## delta-Sb2Te, 600 K
r2SCAN+rVV10 results
remark: metallic, and in good metals electrons carry most of the heat; the lattice part leaves out scattering by electrons, so may be too high
κ_lat (a axis): 1.2 W/(m K)
lattice thermal conductivity along the b axis: 1.2 W/(m K)

## CuInW2O8 [C2/c], 300 K
DFT-r2SCAN results
κ_lat (a axis): 2.7 W/(m K)
lattice thermal conductivity along the b axis: 2.3 W/(m K)
c-axis lattice thermal conductivity: 4.9 W/(m K)

## Ca5FeSi6O18 [P-1], 300 K
r2SCAN+U results
κ_lat (a axis): 4.3 W/(m K)
lattice thermal conductivity along the b axis: 2.9 W/(m K)
c-axis lattice thermal conductivity: 3.1 W/(m K)

## CsScGeS3 [P21/m], at 300 K
r2SCAN+rVV10 results
κ_lat (a axis): 1.1 W/(m K)
lattice thermal conductivity along the b axis: 3.0 W/(m K)
c-axis lattice thermal conductivity: 1.1 W/(m K)

## Y2Ru2O7 [Fd-3m], at 300 K
DFT-r2SCAN results
κ_lat: 6.7 W/(m K)
lattice contribution to thermal conductivity in the isotopically pure limit: 6.7 W/(m K)
lattice thermal conductivity at a grain size of 100 nm: 3.6 W/(m K)
lattice component of thermal diffusivity: 2.5 mm²/s
isochoric heat capacity per unit volume: 2.70 MJ/(m³ K)
heat-capacity-weighted anharmonic linewidth (% of frequency): 2.8

## La2BiInO7 [Imma], 300 K
DFT-r2SCAN results
κ_lat (a axis): 4.5 W/(m K)
lattice thermal conductivity along the b axis: 5.3 W/(m K)
c-axis lattice thermal conductivity: 4.7 W/(m K)

## Y2MnScS6 [P21/c], 600 K
DFT-r2SCAN results
κ_lat: 1.2 W/(m K)
lattice contribution to thermal conductivity in the isotopically pure limit: 1.2 W/(m K)
lattice thermal conductivity at a grain size of 100 nm: 1.1 W/(m K)
lattice component of thermal diffusivity: 0.58 mm²/s
isochoric heat capacity per unit volume: 1.99 MJ/(m³ K)
heat-capacity-weighted anharmonic linewidth (% of frequency): 5.0

## YBiTe3 [P21/m], 600 K
r2SCAN+rVV10 results
κ_lat: 0.72 W/(m K)
lattice contribution to thermal conductivity in the isotopically pure limit: 0.72 W/(m K)
lattice thermal conductivity at a grain size of 100 nm: 0.56 W/(m K)
lattice component of thermal diffusivity: 0.63 mm²/s
isochoric heat capacity per unit volume: 1.15 MJ/(m³ K)
heat-capacity-weighted anharmonic linewidth (% of frequency): 4.8